Calculated properties

1. tetragonal Ba2Zn4Ge3Bi in No. 115: r²SCAN unscreened free-carrier plasma energy ħω_p 4.71 eV, minimum unscreened ħω_p over polarizations 1.15 eV, energy of the lowest plasmon mode 12.04 eV, solar absorptance αs (opaque) 44 %, visible light transmittance of a 10 nm film 19 %, width of the energy range where the principal components of Re ε differ in sign 0.71 eV
2. Li5NCl2 in R-3m, electrons: r²SCAN + SOC highest power factor normalised by the relaxation time at 300 K 9.5 ×10¹⁰ W/(m K² s), highest power factor normalised by the relaxation time at 600 K 30 ×10¹⁰ W/(m K² s), highest power factor normalised by the relaxation time at 900 K 54 ×10¹⁰ W/(m K² s)
3. orthorhombic HfGaB4 in No. 71: MACE-MPA-0 (machine-learned potential) enthalpy of formation -0.29 eV per atom
4. cubic Hf6Pt7Al16 in No. 225: r²SCAN average Bader volume of Hf 16.2 Å³, average Bader volume of Pt 35.0 Å³, average Bader volume of Al 7.7 Å³
5. orthorhombic C4H2BrIN2 in No. 62: HSE06 computed minimum direct band gap 4.05 eV, computed band-gap energy (incl. SOC) 3.83 eV, computed direct gap Eg,dir with spin-orbit coupling included 4.00 eV
6. KAuCl2 in C2/m, (100) surface, 12.2 Å film: HISS (remark: doubtful: it includes the strain energy of another functional's geometry) surface energy σ 0.07 J/m^2
7. Cs2Ba2Te3 in R-3m, (0001) surface: r²SCAN+rVV10 VBM depth below vacuum 1.81 eV
8. orthorhombic La3Y3Mg2InAl3 in No. 44: vdW-DF3-opt1 mean density of states in a window of roughly ±0.4 eV centred on EF 0.699 states/eV per atom
9. tetragonal Zr5Ge2Sb in No. 140: r²SCAN (remark: metallic, and in good metals electrons carry most of the heat) bulk/shear modulus ratio 1.73, longitudinal elastic wave velocity (vl) 5.52 km/s, transverse sound velocity 3.16 km/s, mean acoustic wave velocity 3.51 km/s, Debye temperature (ΘD) 381 K, κ_min 0.88 W/m-K
10. orthorhombic La6CuIn3 in No. 58: r²SCAN plasma energy 1.46 eV, Fermi-surface rms average of vF 2.06 ×10⁵ m/s, figure of merit ρ0λ 52.1 ×10⁻¹⁶ Ω m², min. plasma freq. 1.36 eV, ħω_p (max) 1.57 eV, resistivity–mean free path product along the best axis 44.1 ×10⁻¹⁶ Ω m²
11. La2Pt3Al5 in Ibam: r²SCAN electric field gradient (EFG) Vzz at lanthanum nuclei 3.07 ×10²¹ V/m², abs(CQ) for La 15.3 MHz, highest nuclear quadrupole resonance frequency of lanthanum 3.28 MHz
12. tetragonal Ni2SeS in No. 122: r²SCAN shortest Ni–S distance 2.15 angstrom, shortest Ni–Se distance 2.31 angstrom
13. cubic WRu2Zn in No. 225, at 2.5 gigapascals: PET-OMat-S (machine-learned potential) (remark: without LO-TO splitting) highest phonon wavenumber at q = 0 (without LO–TO splitting) 240 cm⁻¹
14. monoclinic AlRuO4 in No. 14: r²SCAN energy above the ground-state hull 7 meV atom⁻¹, cohesive energy of the solid 5.53 eV per atom, D_calc 5.43 g/cc
15. Na3AcBi2Se6 in C2/m: r²SCAN+rVV10 energy separation between the two highest valence bands 0.04 eV
16. orthorhombic Cs2Te3(100) surface in No. 71, film thickness 8.8 Å: HSEsol computed Eg (direct) 1.290 eV